Calculated properties

a learned potential, harmonic, on a structure that the potential relaxed and DFT didn't gives BaCuSi (P63/mmc) a ratio of the lowest phonon gap's upper edge to its lower (1 if there is no gap) by a learned potential of 1.15, a zero-point energy by a learned potential of 25.9 meV per atom and a vibrational entropy at 298 K by a learned potential of 115.8 J/(mol K).